First-principles data

Q: What does r2SCAN meta-GGA give for the (211) surface of Zr6Ni16Al7 (Fm-3m) (no spin)?
A: The surface energy σ is 2.30 J m-2.

Q: What does r2SCAN meta-GGA give for the (10-10) hexagonal Laves phase ZrV2 surface (Zr2V termination above 2 V)?
A: The surface energy σ is 1.88 J m-2.

Q: What does HSEsol+SOC give for the (010) BaSI surface (C2/m, #12) (9.5 Å film) (remark: doubtful: it includes the strain energy of another functional's geometry)?
A: The surface energy σ is 0.28 J m-2.

Q: What does GGA-PBEsol give for the (100) surface of CoAgAl2 (I-4m2) (5.5 Å film)?
A: The surface energy σ is 1.76 J m-2.

Task: estimate the HSE06 hybrid DFT result for the (110) ScHfIrPd surface (F-43m, #216) (4.6 Å film) (remark: doubtful: it includes the strain energy of another functional's geometry).
Answer: surface energy σ 1.47 J m-2

Task: estimate the r2SCAN meta-GGA result for the (0001) YRh5 surface (P6/mmm, #191).
Answer: surface energy σ 2.11 J m-2

Task: estimate the r2SCAN meta-GGA result for the (013) surface of ZrSnSe4 (Imm2).
Answer: surface energy σ 0.16 J m-2

Q: What does r2SCAN meta-GGA give for the (110) bismuth orthoborate surface (P2_13, #198)?
A: The surface energy σ is 0.42 J m-2.

Task: estimate the r²SCAN+U result for the (101) surface of Fe2O(O2)2 (Imm2).
Answer: surface energy σ 0.24 J m-2

Q: What does r2SCAN meta-GGA give for the (111) surface of cubic Laves phase LaAl2 (Fd-3m) (ending in half a plane of Al over La)?
A: The surface energy σ is 1.15 J m-2.

Q: What does r²SCAN+U give for the (001) K2ZnV2O7 surface (P4_2/mnm, #136) (remark: may be polar)?
A: The surface energy σ is 1.30 J m-2.

Q: What does r2SCAN meta-GGA give for the (001) SrSc2S4 surface (Pnma, #62) (S termination above Sr)?
A: The surface energy σ is 0.79 J m-2.

Q: What does r²SCAN+rVV10 give for the (20-21) Ba2La3Pd9P7 surface (P-6, #174)?
A: The surface energy σ is 1.12 J m-2.

Q: What does r²SCAN+rVV10 give for the (611) surface of Sr4Bi3 (I-43d)?
A: The surface energy σ is 0.62 J m-2.

Q: What does HSE06 hybrid DFT give for the (10-11) Pt2Sn3 surface (R-3c, #167) (5.6 Å film) (remark: doubtful: it includes the strain energy of another functional's geometry)?
A: The surface energy σ is 0.75 J m-2.

Q: What does MS0 give for the (100) KAg2PSe4 surface (I-42m, #121) (10.3 Å film) (remark: doubtful: it includes the strain energy of another functional's geometry)?
A: The surface energy σ is 0.14 J m-2.

Task: estimate the r²SCAN+rVV10 result for the (010) PrSn2 surface (Cmmm, #65).
Answer: surface energy σ 0.96 J m-2

Q: What does r²SCAN+rVV10 give for the (10-14) Sn4GeTe4Se surface (R3m, #160)?
A: The surface energy σ is 0.40 J m-2.

Task: estimate the PET-OMat-S (machine-learned potential) result for the (110) surface of W3Cr2 (P4/mmm) (8.6 Å film).
Answer: surface energy σ 3.14 J m-2

Task: estimate the r2SCAN meta-GGA result for the (102) DyCuOSe surface (P4/nmm, #129).
Answer: surface energy σ 0.70 J m-2

Q: What does r²SCAN+rVV10 give for the (011) K2Sn2Se3 surface (Pmmn, #59) (remark: perhaps lowered by a distortion)?
A: The surface energy σ is 0.20 J m-2.

Q: What does r²SCAN+U give for the (103) surface of Al2VO4 (P4122) (remark: may be polar)?
A: The surface energy σ is 1.98 J m-2.

Q: What does r2SCAN meta-GGA give for the (101) ZrSnSe3 surface (Pnma, #62)?
A: The surface energy σ is 0.11 J m-2.

Task: estimate the SCAN+rVV10 result for the (100) SrMg2PtSi surface (I4mm, #107) (11.0 Å film) (remark: doubtful: it includes the strain energy of another functional's geometry).
Answer: surface energy σ 1.24 J m-2